First-principles data

| Crystal | Symmetry | Case | Functional | Remark | Result |
|---|---|---|---|---|---|
| Ag2GaInS4 | I-4, tetragonal | - | Boltzmann equation in the hybrid HSE06 | - | lattice thermal conductivity anisotropy ratio κ_max/κ_min at room temperature (BTE, HSE06) 1.08; lowest directional lattice thermal conductivity at room temperature from the Boltzmann transport equation with HSE06 1.31 W m-1 K-1; mean fractional phonon linewidth ⟨Γ/ω⟩ at room temperature from HSE06 3.3 %; average κ_L at room temperature (HSE06, BTE) 1.39 W m-1 K-1 |
| (001) Mg2O8Ti3 surface | P-1, triclinic | - | r2SCAN | - | surface ionisation energy 6.55 eV |
| TiGeO4 | Cmmm | Nd on Ti's site | r2SCAN with HSE06 band edges | 4f levels left out | (+/-) defect level above the top of the valence band 0.53 eV; (+/-) defect level below the bottom of the conduction band 2.36 eV |
| (100) AlPt8 surface | I4/mmm, tetragonal | film thickness 16.5 Å | HSE06 | doubtful: it includes the strain energy of another functional's geometry | surface energy 2.19 J/m2 |
| Ca8Mg2Zn | C2/m, monoclinic | - | r2SCAN | - | number of electrons in occupied 3d states per Zn atom 10; occupied Zn 3d band centre relative to E_F -7.07 eV |
| InNbS2 | P-6m2, hexagonal | - | r2SCAN | - | unscreened Drude plasma energy 3.12 eV; smallest principal value of unscreened ħω_p 2.59 eV; lowest volume plasmon energy E_p 19.43 eV; absorptance averaged over the solar spectrum in the opaque limit 52 %; T_vis of a 10 nm film 42 %; width of the hyperbolic region 0.24 eV |
| CdMg2S4Zn | Cm, monoclinic | - | HSE06 | - | bulk elastic modulus 62 GPa |
| FrO8ScSe2 | P-3, trigonal | native O interstitial (O_i) | r2SCAN with HSE06 band edges | - | emission FWHM at room temperature for hole capture in charge state -2 0.68 eV |
| Cl7RbSc2 | Cmmm, orthorhombic | - | r2SCAN+D3(BJ)-ATM | - | lowest zone-centre optic mode frequency (negative when imaginary) 46.36 1/cm; relative permittivity ε_r (electronic contribution, averaged over directions) 3.470; mean long-wavelength refractive index 1.863 |
| Al3FeY10 | P63/mmc, hexagonal | - | r2SCAN | - | net spin moment 0.00 Bohr magnetons per atom |
| chalcopyrite GaLiTe2 | - | - | r2SCAN+rVV10 | - | r2SCAN phonon thermal conductivity in the a direction at room temperature from Boltzmann transport theory 5.33 W m-1 K-1; BTE-calculated b-direction phonon thermal conductivity κ_ph at room temperature in r2SCAN 5.33 W m-1 K-1; κ_L,c(300 K) from DFT (r2SCAN) + phonon BTE 7.26 W m-1 K-1; Λ at κ_cum/κ_L = 0.5 (r2SCAN phonon BTE, 300 K) 105.8 nm; Tr(κ_L)/3 of the isotopically pure material at room temperature (BTE, r2SCAN functional) 6.16 W m-1 K-1; Γ_4ph/Γ_total of heat-carrying phonons at room temperature (r2SCAN, BTE) 19.5 % |
| BiNa3O4 | P2/c, monoclinic | - | r2SCAN | - | bulk elastic modulus 69 GPa |